Computed values

compound	symmetry	method	remark	result
trigonal In$_{2}$AlN$_{3}$	P-3m1	PBEsol	-	unit-cell volume 66.59 Å³; number of atoms in the cell 6; volume per atom 11.10 Å³
tetragonal ThNAt	P4/nmm	PET-MAD-S 1.6+D3(BJ) (machine-learned potential)	-	volume of the conventional unit cell 165.3 Å³; number of atoms in the cell 6; volume per atom 27.54 Å³
trigonal BaGeMoO$_{6}$	P312	r2SCAN	-	volume of the conventional unit cell (Z = 1) 130.4 Å³; volume per atom 14.49 Å³
tetragonal ScNbO	P4/nmm	r2SCAN	-	unit cell volume 83.16 Å³; number of formula units Z 2
cubic MgNi$_{2}$Ga	Fm-3m	MACE-MPA-0 (machine-learned potential)	-	cell volume (Z = 4) 209.1 Å³
hexagonal Mg$_{3}$HgO$_{4}$	P-6m2	LDA	-	conventional cell volume 100.2 Å³; number of formula units Z 1
rhombohedral AuAlS$_{2}$	R-3m	PET-MAD-S 1.6 (machine-learned potential)	-	cell volume (hexagonal axes, 12 atoms) 233.3 Å³
rhombohedral Cd$_{4}$MnSeTe$_{4}$	R3m	PET-OMat-S (machine-learned potential)	not the ground state	cell volume V (hexagonal axes) 1024 Å³; number of formula units Z 3
kesterite Cu2ZnSiS4	I-4	PBEsol	-	unit-cell volume 282.8 Å³; number of atoms in the cell 16
Cd2ZnS3	P3m1	PET-MAD-S 1.6 (machine-learned potential)	-	unit cell volume (6 atoms) 140.1 Å³
monoclinic BiZn$_{6}$InSn$_{4}$O$_{6}$	Cm	r²SCAN+rVV10	-	unit-cell volume (Z = 2) 623.5 Å³
La2ZnTiO6	R-3	r2SCAN	-	volume of the conventional unit cell (hexagonal axes) 368.4 Å³; number of formula units Z 3